Calculated properties

We ran HSE06 on BaCu2Si2N (Fmmm) and found that its volume of the unit cell is 401.5 Å³ and its number of formula units Z is 4.
When BaSnS3 (Pm-3m) is calculated with PBEsol, the unit cell volume is 125.8 Å³ and the number of atoms in the cell is 5.
When ordered HfS0.75Se1.25 (Cm, #8) is calculated with PBE+D3(BJ), the cell volume V (24 atoms) is 560.3 Å³.
When B8 barium monoxide is calculated with PBEsol, the cell volume (Z = 2) is 80.60 Å³.
We ran AM05 on Ta3In (P63/mmc, #194) and found that its volume of the unit cell (Z = 2) is 146.8 Å³.
We ran SG4 on CdInPS (R3m) and found that its volume of the conventional unit cell (hexagonal axes, Z = 3) is 300.8 Å³.
We ran r2SCAN on NbW5 (P-3m1, #164) and found that its conventional cell volume (6 atoms) is 97.14 Å³.
When Ti2W3CN4 (P3m1) is calculated with PET-OMat-S (machine-learned potential), the cell volume V (10 atoms) is 102.0 Å³.
When KO3Br (R3m) is calculated with SevenNet-l3i5 (machine-learned potential), the volume of the conventional unit cell (hexagonal axes) is 275.8 Å³ and the number of atoms in the cell is 15.
When Cs2BaSnI6 (P4/mmm, #123) is calculated with HSEsol, the cell volume is 530.5 Å³ and the number of formula units Z is 1.
When InZrTe2 (R-3m, #166) is calculated with r²SCAN+rVV10, the cell volume (hexagonal axes, Z = 3) is 348.2 Å³.
We ran r2SCAN on HfTi2O6 (Fddd, #70) and found that its unit-cell volume (72 atoms) is 882.7 Å³ and its volume per atom is 12.26 Å³.
We ran r2SCAN on Ca3Zn3Cd (Imm2, #44) and found that its unit cell volume is 354.6 Å³, its number of atoms in the cell is 14 and its volume per atom is 25.33 Å³.
We ran HSE06 on PtRh4Ti5 (P4/mmm, #123) and found that its cell volume V is 148.3 Å³, its number of atoms in the cell is 10 and its volume per atom is 14.83 Å³.
When Zr2Co2AsSb (R3m, #160) is calculated with PBE, the cell volume V (hexagonal axes) is 319.7 Å³ and the number of formula units Z is 3.
When RuRh4Pd2 (R-3m, #166) is calculated with PBEsol, the unit cell volume (hexagonal axes, 21 atoms) is 289.0 Å³.
We ran PET-OMat-S (machine-learned potential) on YCo4Sn (Cmmm, #65) and found that its cell volume is 185.5 Å³ and its number of atoms in the cell is 12.
When Hg2Mg4SeTe5 (P3m1) is calculated with PET-OMAD-S+D3(BJ) (machine-learned potential), the unit cell volume (Z = 1) is 375.3 Å³ and the volume per atom is 31.27 Å³.
We ran r2SCAN on ScZr3TiSi3 (P-31m, #162) and found that its unit cell volume (Z = 2) is 293.6 Å³ and its volume per atom is 18.35 Å³.
When polonium (Pm-3m, #221) is calculated with r2SCAN, the conventional cell volume is 37.15 Å³ and the number of atoms in the cell is 1.
When LaY3S6 (P21/m, #11) is calculated with r²SCAN+rVV10, the unit cell volume is 477.0 Å³ and the number of atoms in the cell is 20.
We ran PBE on δ′-NbN (P63/mmc) and found that its volume of the conventional unit cell is 42.87 Å³ and its number of formula units Z is 2.
We ran r2SCAN on V5Cr4 (I4/mmm, #139) and found that its volume of the unit cell is 221.0 Å³ and its number of atoms in the cell is 18.
When Zn3V9O16 (C2, #5) is calculated with r²SCAN+U, the cell volume V is 597.5 Å³, the number of atoms in the cell is 56 and the volume per atom is 10.67 Å³.